First-principles data

La₃CoBi [Pm3̄m, No. 221] by r²SCAN+rVV10 → unit cell volume (5 atoms) 147.2 Å³, volume per atom 29.44 Å³
ZrTe₂ [R3̄m, No. 166] by rVV10 → unit cell volume (hexagonal axes) 291.4 Å³, number of formula units Z 3
Ag₂ZnSiS₄ [I4̄, No. 82] by r²SCAN+rVV10 → volume of the conventional unit cell (Z = 2) 327.5 Å³
CsSrH₂F [P4/mmm, No. 123] by DFT (LDA) → cell volume V (Z = 1) 103.5 Å³
NiAu₇ [Fm3̄m, No. 225] by PET-OMat-S (machine-learned potential) → cell volume V (32 atoms) 547.0 Å³
Al₄P₃As [Amm2, No. 38] by PET-MAD-S 1.6+D3(BJ) (machine-learned potential) → unit cell volume (16 atoms) 332.8 Å³
Pd₄Co₂Si₃ [Amm2, No. 38] by r²SCAN+rVV10 (remark: doubtful) → unit-cell volume (Z = 2) 234.4 Å³, volume per atom 13.02 Å³
scheelite-type CaWO₄ by DFT-r2SCAN → cell volume (Z = 4) 311.8 Å³
Pd₆TeS₅ [R32, No. 155] by DFT-HSE06 → conventional cell volume (hexagonal axes, 36 atoms) 616.0 Å³
SrCaF₄ [P4/mmm, No. 123] by DFT-PBE → volume of the conventional unit cell 92.31 Å³, number of atoms in the cell 6
PbSi₃C₂Ge₂ [P3m1, No. 156] by DFT-PBEsol → unit cell volume 140.8 Å³, number of formula units Z 1
FePt₂Sb [I4/mmm, No. 139] by DFT-PBEsol → cell volume V 124.9 Å³, number of formula units Z 2, volume per atom 15.61 Å³